{"compound": "FePtNi10", "space_group": "C2/m", "system": "-1.6% uniaxial strain along [010]", "method": "DFT (PBEsol)", "lowest ω_opt(Γ) (< 0 if imaginary) [cm^-1]": 110.3}